DFT results

formula, symmetry, method, result
RhPt2Zn, P4/mmm, r²SCAN, states at Fermi level with spin-orbit coupling 0.60 per eV per atom; cohesive energy with spin-orbit coupling 4.54 eV/atom
Na2PuHf2Se6, C2/m, r2SCAN+rVV10, states at Fermi level with spin-orbit coupling 0.35 per eV per atom